We ran PBEsol+U on MgFe2O4 [I41/amd] and found that its magnetic moment is 0.00 μB per formula unit. We ran DFT-r2SCAN on Zr2SeS2 [C2/m] and found that its magnetic moment is 0.00 μB per formula unit. When InCr5S8 (indium chromium sulfide) [C2/m] is calculated with DFT-r2SCAN (remark: other calculations of this phase find no net moment), the magnetic moment is 15.00 μB per formula unit. We ran DFT-r2SCAN on intermetallic Zr5TiRu4 [P4/mmm] and found that its magnetic moment is 0.00 μB per formula unit. We ran r2SCAN+rVV10 on ThAsTe [I4/mmm] and found that its magnetic moment is 0.00 μB per formula unit. We ran optB88-vdW+U on SrCo2CuO4 (strontium cobalt copper oxide) [P4/mmm] (remark: another spin order may be lower) and found that its magnetic moment is 6.93 μB per formula unit. When BaNi2Sb2 (barium nickel antimonide) [C2/m] is calculated with r2SCAN+rVV10, the magnetic moment is 0.00 μB per formula unit. When Ti6CoAs2 (titanium cobalt arsenide) [P-62m] is calculated with DFT-r2SCAN, the magnetic moment is 0.00 μB per formula unit. We ran DFT-PBE on Rb4OI2 [I4/mmm] and found that its magnetic moment is 0.00 μB per formula unit. When η-W3Co3C is calculated with DFT-r2SCAN, the magnetic moment is 4.98 μB per formula unit. We ran DFT-PBE on Cr3PtN (chromium platinum nitride) [Pm-3m] and found that its magnetic moment is 1.09 μB per formula unit. We ran DFT-HSE06 on AgIF6 [Fm-3m] and found that its magnetic moment is 0.00 μB per formula unit. We ran DFT-PBE on intermetallic CoAl2Cu [P-6m2] and found that its magnetic moment is 0.44 μB per formula unit. When YAlCO [R-3m] is calculated with DFT-HSE06, the magnetic moment is 0.00 μB per formula unit. We ran r2SCAN+rVV10 on yttrium tungstate [C2/c] and found that its magnetic moment is 0.00 μB per formula unit. We ran DFT-r2SCAN on Chevrel MgMo6Se8 and found that its magnetic moment is 0.00 μB per formula unit. When intermetallic Mn2CoIn [F-43m] is calculated with DFT-r2SCAN (remark: not the ground state), the magnetic moment is 8.41 μB per formula unit. When Ho6ErS8 (holmium erbium sulfide) [Fm-3m] is calculated with DFT-PBEsol (remark: 4f moments left out), the magnetic moment is 0.00 μB per formula unit. When intermetallic LaZnAl3 [I4mm] is calculated with DFT-r2SCAN, the magnetic moment is 0.00 μB per formula unit. When intermetallic ZrMnFe [Amm2] is calculated with DFT-r2SCAN, the magnetic moment is 2.90 μB per formula unit. We ran DFT-r2SCAN on intermetallic YNiZn [P-62m] and found that its magnetic moment is 0.00 μB per formula unit. We ran DFT-r2SCAN on CsGeSiH [P3m1] and found that its magnetic moment is 0.00 μB per formula unit. When Li8Ta3W2Sb5O30 [P1] is calculated with DFT-r2SCAN, the magnetic moment is 0.00 μB per formula unit. When magnesium zirconium trioxide [R-3] is calculated with DFT-r2SCAN, the magnetic moment is 0.00 μB per formula unit.